First-principles data

compound, space group, case, method, remark, result, measured
a-Ge29S64Te7, -, -, r2SCAN+rVV10, a learned potential made the glass, material density 2.91 g/cm^3, -
lead monosulfide, P6_3mc, "(0001)-plane biaxial strain: +2%, cell clamped out of plane", r2SCAN-L, -, hole effective mass m_h* harmonically averaged over directions 0.652 m_0, unstrained PbS (Fm-3m): hole mass = 0.1 m_e (approximate)
AgBa3BiO6, R-3c, -, GW (G0W0 from r2SCAN), -, calculated minimum direct band gap 3.35 eV; quasiparticle renormalization factor Z at the VBM 0.75; quasiparticle renormalization factor Z at the CBM 0.80; calculated fundamental gap including spin–orbit effects 3.01 eV; calculated minimum direct band gap with spin-orbit coupling 3.31 eV, -
Rh5In4Al, Cmmm, -, r2SCAN+rVV10, -, D_calc 10.60 g/cm^3; decomposition energy (negative if stable) 34 meV atom⁻¹; cohesive energy E_c 4.97 eV per atom; total DOS at the Fermi energy 0.54 per eV per atom, -
Al6C3N2, R-3m, -, r²SCAN, -, "phonon mean free path at 50% cumulative lattice thermal conductivity at 300 K (BTE, r2SCAN) 47.4 nm; 4-phonon to total scattering rate ratio for heat-carrying modes (phonon BTE, r2SCAN, 300 K) 3.2 %", -
Ca3Li2N6, Pmma, -, r²SCAN, -, electron occupation of the 2p subshell per nitrogen atom 3.9; band center ε_2p − E_F of occupied N states -5.34 eV, -
HfSiO4, -, "B migration by the interstitial mechanism, zircon-type, charge +3", CCSD(T) embedded in RPA+, this method missed its lab check, activation energy for migration along [0 0 1] 0.59 eV, -
C4H10N2S4, P2_1/c, at 2 GPa, HSE06+D3(BJ), -, calculated lowest direct band-gap energy E_dir 1.428 eV, -